Calculated properties

r2SCAN+rVV10 run on rhombohedral SrS2O6 in R3, rhombohedral finished: electric field gradient V_zz at Sr = -0.41 ×10²¹ V/m², asymmetry parameter η of the Sr EFG tensor = 0.00, absolute value of the nuclear quadrupole coupling constant of strontium = 3.04 MHz, highest ν_NQR(Sr) = 0.506 MHz
r2SCAN+U run on CdIn2UCl8 in P2/m finished: Cd–Cl nearest-neighbor distance = 2.41 Å, U–Cl nearest-neighbor distance = 2.64 Å, In–Cl nearest-neighbor distance = 3.10 Å
r2SCAN+rVV10 run on tetragonal PbTiO3(100) with a full-Heusler Co2FeAl(100) overlayer finished: shortest interatomic distance across the interface = 1.86 Å, interface dipole (ID) = -0.117 eV
an independent-particle absorption spectrum (r2SCAN+rVV10, shifted to HSE06's gap) run on orthorhombic Ca3CdO4 in Cmmm, orthorhombic (remark: by direct transitions alone, 0.33 eV above the indirect gap) finished: absorption onset (α = 1 μm⁻¹) = 4.59 eV
r2SCAN+rVV10 run on Ba(OH)2·3H2O in Pnma finished: modulus of elasticity in shear = 17.1 GPa, Young's modulus = 44.5 GPa, transverse contraction ratio = 0.30, ρ = 3.02 g/cm^3, bulk modulus under hydrostatic loading = 37.8 GPa, A^U = 0.30
DFT-r2SCAN run on monoclinic Sc6SnS3 in P21/m, monoclinic finished: computed VBM–CBM gap = 0.00 eV
DFT-r2SCAN run on tetragonal NiZnAl4 in I4/mcm, tetragonal finished: volume = 15.0 A^3/atom
DFT-r2SCAN run on monoclinic La2GaSn2 in C2/m, monoclinic finished: volume = 29.4 A^3/atom
DFT-HSE06 run on rhombohedral Ca2BiSbO6 in R3, rhombohedral finished: computed VBM–CBM gap = 3.64 eV
DFT-r2SCAN run on rhombohedral GaF3 in R-3c, rhombohedral, (11-20)-oriented surface, outermost layer 2 F, subsurface F finished: surface energy per unit area = 0.86 J/m^2
DFT-r2SCAN run on AgCd2GaS4 in I-42m, (100) surface, 8.6 Å film finished: computed VBM–CBM gap = 1.72 eV [expt.: AgCd2GaS4 (orthorhombic): optical gap = 2.15 eV (300 K, n-type)]
MACE-MPA-0 (machine-learned potential) run on rhombohedral Mg3IrO6 in R-3, rhombohedral (remark: without LO-TO splitting) finished: highest phonon wavenumber at q = 0 (without LO–TO splitting) = 661 1/cm
MACE-MPA-0 (machine-learned potential) run on monoclinic CaH4O2BrCl in Cm, monoclinic, cell parameters taken from SrH4O2BrCl finished: lowest Γ-point phonon frequency excluding acoustic modes (imaginary reported as negative) = 45.57 1/cm
DFT-r2SCAN run on hexagonal V4GeC2As in P-6m2, hexagonal finished: reflectance (λ = 450 nm) = 45 %, reflectance (λ = 550 nm) = 51 %, reflectance (λ = 633 nm) = 53 %, reflectance (λ = 650 nm) = 54 %
DFT-r2SCAN run on Sr2Cu2O5 in Pbam, dilute Al solute (remark: it replaces Cu) finished: solution energy at the solubility limit = 0.45 eV, volume change of the host lattice = 2.1 Å³ per solute atom
HSEsol run on 9R-BaRuO3 in R-3m, rhombohedral finished: enthalpy of formation = -1.95 eV per atom
r2SCAN+rVV10 run on monoclinic KTcCl3 in C2/c, monoclinic finished: absolute value of the nuclear quadrupole coupling constant of technetium = 119 MHz, highest ν_NQR(Tc) = 19.8 MHz
r2SCAN with HSE06 band edges run on orthorhombic ZnSn2O5 in Cmcm, orthorhombic, vacant Zn site (VZn), growth conditions giving the lowest defect formation energy (remark: further charges may be stable) finished: formation energy at the VBM for charge state +2 = 2.73 eV, formation energy at the VBM for charge state 0 = 3.40 eV, formation energy at the VBM for charge state -1 = 4.82 eV, formation energy at the VBM for charge state -2 = 6.57 eV
DFT-r2SCAN run on tetragonal RhIn3 in P42/mnm, tetragonal, (001)-oriented surface, outermost layer In, subsurface RhIn finished: surface energy per unit area = 1.00 J/m^2
rMS-RPBEl run on orthorhombic Hf2Zr2FeCoNi2 in Amm2, orthorhombic, periodic 2/2 multilayer finished: electronic density of states near the Fermi level (within about 0.4 eV) = 0.812 states/eV per atom
r2SCAN + spin-orbit coupling run on orthorhombic V3AuN in Cmmm, orthorhombic finished: Au orbital moment for magnetization along the a axis = 0.007 μB
DFT-r2SCAN run on rhombohedral KBO2 in R-3c, rhombohedral finished: strongest IR peak position = 1427 1/cm, integrated intensity of the strongest infrared absorption band = 1061 km/mol, IR intensity summed over all modes = 2362 km/mol, highest polar LO phonon frequency = 1513 1/cm
DFT-r2SCAN run on monoclinic RbTl2GaF6 in P21/c, monoclinic finished: energy above the ground-state hull = 8 meV atom⁻¹, E_coh = 3.89 eV per atom, ρ = 6.17 g/cm^3, DFT+SOC formation energy = -2.547 eV per atom
r2SCAN+rVV10 run on monoclinic CsAuBr3 in C2/m, monoclinic finished: enthalpy of formation = -0.97 eV per atom